First-principles data

Y₂FeMoCSi₂ (Cm) by r2SCAN meta-GGA -> unit cell volume (14 atoms) 231.0 Å³
Na2ThBr6 (P-31m) by r2SCAN+D3(BJ) -> volume of the unit cell (9 atoms) 296.8 Å³, volume per atom 32.97 Å³
Ag₅SbS₄ (Cc) by HSEsol -> volume of the unit cell (40 atoms) 819.6 Å³
GeSi₃C₃Sn (Pm) by DFT-LDA -> cell volume V 216.0 Å³, number of atoms in the cell 16